We ran r2SCAN, for one domain at 0 K on LaGaAs2 [Cmc21] and found that its unsigned longitudinal piezoelectric modulus d in the c direction is 0.5 pC/N.
When barium selenite (BaSeO₃) [#160] is calculated with r2SCAN, for one domain at 0 K, the unsigned longitudinal piezoelectric modulus d in the c direction is 111.9 pC/N.
When Sc2Zr5O13 [R3] is calculated with r2SCAN, for one domain at 0 K, the unsigned longitudinal piezoelectric modulus d in the c direction is 2.9 pC/N.